DFT results

DFT-PBEsol run on Ti2NbSn [Cmcm] finished: net magnetisation = 0.00 μB per formula unit
r2SCAN+rVV10 run on CsSO3F [P21/c] finished: total spin moment = 0.00 μB per formula unit
DFT-r2SCAN run on Ni3Pt4Sn [I4/mmm] finished: magnetic moment per formula unit = 3.26 μB
DFT-r2SCAN run on Li5CuS3 [P4/nmm] finished: net magnetic moment = 0.00 μB/formula unit